Simulation summary

At the r²SCAN level, monoclinic Zn2Sn3O8 [C2/m] (at T = 600 K) shows a frequency below which heat is carried in 100 nm grains (50%) of 72 cm-1 and a frequency below which heat is carried in 100 nm grains (90%) of 193 cm-1.